DFT results

crystal	symmetry	system	method	remark	result
monoclinic ordered InAs0.5Sb0.5	C2/m, #12	-	TM	-	density of electronic states g(E) within roughly 0.4 eV on either side of the Fermi level 0.473 states/eV per atom
AgPdO2	P2/m	electrons	r²SCAN + spin-orbit coupling	The undoped crystal's own electrons and holes change the coefficient by 10 μV/K or more up to 10¹⁸ per cm³ at 300 K, up to 10²⁰ at 600 K and up to 10²⁰ at 900 K, and the second set's often at heavier doping and lower temperature too. Those values hang on the gap, and on giving electrons and holes the same relaxation time. r2SCAN usually makes a gap too narrow. HSE06 gives these bands a gap of 1.23 eV	peak relaxation-time-normalized power factor at 300 K 12 ×10¹⁰ W/(m K² s); peak relaxation-time-normalized power factor at 600 K 28 ×10¹⁰ W/(m K² s); peak relaxation-time-normalized power factor at 900 K 45 ×10¹⁰ W/(m K² s)
InS	R3m	-	HSE06 + spin-orbit coupling	-	σaa/τ at zero doping and T = 900 K 0.00012 ×10¹⁸ per Ω m s; σcc/τ at zero doping and T = 900 K 0.00022 ×10¹⁸ per Ω m s
orthorhombic Sn2Nb3Ta3	Pmm2, #25	-	Eliashberg theory (on r²SCAN's linear response, with PBEsol's spin-orbit correction)	-	Sommerfeld coefficient γ (r2SCAN, SOC-corrected where applicable) 53.88 mJ/(mol K²); superconducting transition temperature from anisotropic Eliashberg theory in r2SCAN, including any correction for spin-orbit coupling 16.0 K; electron-phonon coupling constant 1.50; Tc from the isotropic Eliashberg equations using r2SCAN with any SOC correction applied 15.1 K; r2SCAN Fermi-surface spread of the superconducting gap Δk, including any spin-orbit correction 39 %; clean-limit London penetration depth (r2SCAN, with any spin-orbit correction) 97 nm
monoclinic Ga4Ca3Ge6	C2/m, #12	-	r²SCAN	-	Ca-3d N(EF) per eV per Ca atom 0.064; Ga-4s N(EF) per eV per Ga atom 0.020; Ga-4p N(EF) per eV per Ga atom 0.036; Ge-4s N(EF) per eV per Ge atom 0.020; Ge-4p N(EF) per eV per Ge atom 0.072
Ag0.5Cu0.5GaSe2	I-42d, #122	random alloy	HSE06	-	computed Eg 1.31 eV
Y2SiO4(CO3)	P-1	-	r²SCAN	-	largest eigenvalue of κ_lat (r2SCAN, phonon BTE, T = 300 K) 5.62 W m-1 K-1
orthorhombic-I HfO2	Pbca	interstitial O	r²SCAN with HSE06 band edges	-	number of unpaired electrons per defect of charge +2 0.00; number of unpaired electrons per defect of charge +1 1; number of unpaired electrons per defect of charge 0 0.00; number of unpaired electrons per defect of charge -2 0.00
cubic ZrHfBa2S6	Fm-3m, #225	-	r²SCAN + spin-orbit coupling	The undoped crystal's own electrons and holes change the coefficient by 10 μV/K or more up to 10¹⁹ per cm³ at 900 K, and the second set's often at heavier doping and lower temperature too. Those values, of which some even have their sign reversed, hang on the gap, and on giving electrons and holes the same relaxation time. r2SCAN usually makes a gap too narrow. HSE06 gives these bands a gap of 1.25 eV	600 K conductivity-to-relaxation-time ratio (undoped) 0.0046 ×10¹⁸ per Ω m s; 900 K conductivity-to-relaxation-time ratio (undoped) 0.13 ×10¹⁸ per Ω m s
antiperovskite SnY3C	-	-	r²SCAN	-	EFG Vzz (Y) -24.3 ×10²¹ V/m²; EFG asymmetry parameter η at the Y site 0.00; EFG Vzz (Sn) 0.00 ×10²¹ V/m²; EFG Vzz (C) 0.00 ×10²¹ V/m²
Ta4Nb3Au	Pmmm	-	r²SCAN	-	DOS at EF with SOC 0.84 per eV per atom
monoclinic CuNi4Sb	C2/m, #12	-	r²SCAN	-	heat of formation 0.00 eV atom⁻¹
monoclinic CdCu2GeTe3S	Cm, #8	nitrogen-for-sulfur substitution (NS)	r²SCAN+rVV10 with HSE06 band edges	-	trap level Et − Ev (0/-) 0.03 eV; trap depth Ec − Et (0/-) 0.73 eV
monoclinic AlCuAg2O4	P2/m, #10	-	r²SCAN and HSE06	-	electronic part of the relative permittivity (εel) 7.51; ionic contribution to the dielectric constant 3.85; index of refraction 2.74; birefringence 0.321; below-bandgap Fresnel reflectance 0.217; high-frequency polarizability α∞ 14.8 Å³ per formula unit
gamma0-ZnLi2SiO4	-	-	r²SCAN	-	mean Bader effective charge QB of Li 0.90 e; mean Bader effective charge QB of Zn 1.32 e; mean Bader effective charge QB of Si 3.31 e; mean Bader effective charge QB of O -1.61 e
MgB2GeO6	R-3	-	evGW0@r²SCAN	-	computed minimum vertical band gap 8.163 eV